Computed values

Crystal; Space group; Case; Functional; Remark; Result; experiment
BaTe2O6; Cmcm, orthorhombic; temp. 300 K; DFT-r2SCAN; -; "cubic anharmonic force as a percentage of the harmonic force at classical thermal displacements 15; percentage contribution of four-phonon processes to the scattering of heat-carrying phonons 16; coherence contribution to lattice thermal conductivity in percent 19"; -
La18.18Si18.18O63.64 glass (at.%); -; vanadium atom occupying a La site, site-averaged; DFT-HSE06; "this method missed its lab check; a learned potential made the glass"; "vertical transition level (0 → +1) relative to the valence band maximum 0.99 eV; vertical transition level (0 → +1), depth below the conduction band minimum 4.84 eV; vertical transition level (-1 → 0) relative to the valence band maximum 2.23 eV; vertical transition level (-1 → 0), depth below the conduction band minimum 3.60 eV"; -
alpha-PbO2-type SnO2; Pbcn, orthorhombic; valence-band holes; r²SCAN with spin–orbit coupling; -; "thermoelectric power (TEP) at 900 K with doping of 1e+18 per cubic centimetre 929 μV K⁻¹; thermoelectric power (TEP) at 900 K with doping of 1e+19 per cubic centimetre 731 μV K⁻¹; thermoelectric power (TEP) at 900 K with doping of 1e+20 per cubic centimetre 533 μV K⁻¹; thermoelectric power (TEP) at 900 K with doping of 1e+21 per cubic centimetre 334 μV K⁻¹"; -
Zn4MnTe5; I-4, tetragonal; -; r²SCAN+rVV10 shifted to the HSE06 gap; -; "calculated absorption onset relative to the band gap 0.03 eV; photon energy hν at the 10 per micron onset of direct absorption 3.07 eV; α_dir(589 nm) 0.00 per μm; maximum theoretical PV efficiency for a 0.5-micrometer-thick absorber (direct absorption only) 11.2 %"; -
ordered CdTe0.2S0.8; I-4, tetragonal; -; DFT-HSE06; -; calculated direct gap E_g^dir 1.87 eV; CdTe0.2S0.8 (alloy, wurtzite, P63mc): optical gap = 2.0 eV (film, direct allowed transition, optical transmission)
ordered Hf0.8Zr0.2Ru; P4/mmm, tetragonal; -; DFT-r2SCAN; -; "shear modulus 105 GPa; modulus of elasticity in tension 268 GPa; Poisson's ratio 0.28; density 12.8 g/cm3; inverse volume compressibility 206 GPa; universal anisotropy index A^U 0.37"; -
Tb3WO6(BO3); P63, hexagonal; H at an interstitial site; r²SCAN with HSE06 band edges; -; emission FWHM at 300 K for hole capture in charge state 0 0.68 eV; -
Y3Pd2Mg7; R-3m, rhombohedral; -; DFT-PBEsol; -; density of electronic states g(E) within roughly 0.4 eV on either side of the Fermi level 0.881 states/eV per atom; -
Pd6P; P21/c; -; DFT-r2SCAN; -; "elastic modulus c11 250 GPa; elastic modulus c12 155 GPa; elastic modulus c13 127 GPa; elastic modulus c22 206 GPa; elastic modulus c23 139 GPa; elastic modulus c33 198 GPa"; -
HfZrFe; C2/m, monoclinic; -; DFT-r2SCAN; -; "Zr quadrupolar coupling magnitude 13.6 MHz; max. NQR freq. (Zr) 3.73 MHz; V_zz at the Fe nucleus -3.49 ×10²¹ V/m²; (V_xx − V_yy)/V_zz at the Fe site 0.62"; -
Ca3MgP; P21/m, monoclinic; -; r²SCAN+rVV10; -; "resistivity–mean free path product along the worst axis 218 ×10⁻¹⁶ Ω m²; spin polarization P of the electric current -32 %"; -
Ta2O5; C2/m, monoclinic; -; r²SCAN+rVV10 shifted to the HSE06 gap; -; "photon energy hν at the 1 per micron onset of direct absorption 4.74 eV; calculated absorption onset relative to the band gap 0.92 eV; photon energy hν at the 10 per micron onset of direct absorption 4.82 eV; α_dir(589 nm) 0.00 per μm; maximum theoretical PV efficiency for a 0.5-micrometer-thick absorber (direct absorption only) 0.0 %"; -
Sn6SeS5; C2/m, monoclinic; -; r²SCAN+rVV10; -; volume per atom 24.5 Å^3/atom; -
Cs6AgAuO2; P-6m2; -; mTASK; -; calculated E_gap 3.29 eV; -
CdMn5Al4As4Se6; R3m, rhombohedral; -; DFT-HSE06; -; calculated direct gap E_g^dir 0.86 eV; -
perovskite CsCaCl3; -; -; r²SCAN0; -; calculated E_gap 7.89 eV; -